Calculated properties

With PBEsol, we obtain for Mo3Co3N (Fd-3m) a unit cell volume of 1281 Å³, a number of atoms in the cell of 112 and a volume per atom of 11.44 Å³.
With SevenNet-0 (machine-learned potential), we obtain for CuNi₂ (No. 139) a unit cell volume of 79.71 Å³ and a number of formula units Z of 2.
With HSE06, we obtain for SnMgK₂S₄ (No. 82) a unit cell volume (16 atoms) of 457.8 Å³.
With r²SCAN, we obtain for GaZrHf₂C (No. 63) a unit cell volume (Z = 4) of 344.6 Å³.
With MACE-MPA-0 (machine-learned potential), we obtain for PtNi3Si4 (Amm2) a unit cell volume of 197.2 Å³ and a number of atoms in the cell of 16.
Calculations on ScGaO₃ (No. 155) with SevenNet-0 (machine-learned potential) yield a unit cell volume (hexagonal axes, Z = 6) of 330.0 Å³.
With r2SCAN+rVV10, we obtain for Ta₃CsTe₃ (No. 11) a unit cell volume of 429.5 Å³ and a number of atoms in the cell of 14.
Calculations on AuS2Br (C2221) with r2SCAN+D4 yield a unit cell volume of 422.6 Å³ and a number of atoms in the cell of 16.
Calculations on Np₃AlRb₂O₁₂ (No. 166) with r²SCAN yield a unit cell volume (hexagonal axes, 54 atoms) of 892.6 Å³.
With r²SCAN, we obtain for Al₂MgY₂ (No. 127) a unit cell volume (10 atoms) of 245.4 Å³.
Calculations on Ru3CoAl4 (Fmmm) with PBEsol yield a unit cell volume of 408.0 Å³, a number of atoms in the cell of 32 and a volume per atom of 12.75 Å³.
With PBE, we obtain for c-hafnium oxide a unit cell volume (12 atoms) of 132.1 Å³.